First-principles data

crystal	symmetry	functional	remark	result
Ag2HgTeBr2	Cmc2_1	r2SCAN meta-GGA	-	magnetic moment per formula unit 0.00 μB
AgBiOSe	P4/nmm	r2SCAN meta-GGA	-	total magnetic moment per formula unit 0.00 μB
Mn2CoInN	P4/mmm	DFT (PBEsol)	other calculations of this phase find no net moment	total magnetic moment per formula unit 3.37 μB
CdAlS2	C2/m	r²SCAN+D4	-	magnetic moment per formula unit 0.00 μB
MgSi4C4O	P3m1	DFT (PBEsol)	-	magnetic moment 0.00 μB/formula unit
FeMn2SnO6	R3	BLYP	not the ground state	total magnetization 11.91 μB per formula unit
MnFe2Sn	P4/mmm	DFT (PBEsol)	-	magnetic moment 1.16 μB/formula unit
Ir4Sb9As3	R3	r2SCAN meta-GGA	-	total spin moment 0.00 μB/formula unit
Mg2Ag7Ga3	P-3m1	r2SCAN meta-GGA	-	magnetic moment 0.00 μB per formula unit
TmAg4Zn	R3m	r2SCAN meta-GGA	4f moments left out	total spin moment 0.00 μB/formula unit
Fe2Si	P-62m	mBEEF	-	total spin moment 4.22 μB/formula unit
Ti4Co5Ni	P4/mmm	r²SCAN+rVV10	doubtful	net moment m per formula unit 4.75 μ_B
Ca5Ge3O11	P-1	r²SCANh	-	total spin moment 0.00 μB per formula unit
Ag2F5	P-1	r2SCAN meta-GGA	-	magnetic moment 0.00 μB/formula unit
Ag2B2TeS3	C2	r2SCAN meta-GGA	-	magnetic moment 0.00 μB/formula unit
HfNbTiO6	Imm2	DFT (PBE)	doubtful; another spin order may be lower	magnetic moment per formula unit 1.00 μB
Fe3PtNi2	Cmmm	DFT-LDA	another spin order may be lower	magnetic moment per formula unit 9.55 μB
Mg2Sc2MnS6	C2/m	optPBE-vdW	other calculations of this phase find no net moment	total spin moment 5.00 μB/formula unit
ScNiAl2	Cmcm	r2SCAN meta-GGA	-	total spin moment 0.00 μB/formula unit
Ti2Ni2Sn	P4/mbm	r2SCAN meta-GGA	-	magnetic moment 0.00 μB/formula unit
Cd4BeO5	Cmc2_1	r2SCAN meta-GGA	-	net moment m per formula unit 0.00 μ_B
PaPu2F12	C2/m	r²SCAN+U	-	total magnetic moment 9.0 μB per formula unit
Gd2Cu(SO4)2(TeO3)2	P-1	r2SCAN meta-GGA	-	total magnetization 0.00 μB per formula unit
Mg4CeNdSi4	I4/mmm	PBEsol+SOC	another spin order may be lower	total magnetic moment 3.91 μB per formula unit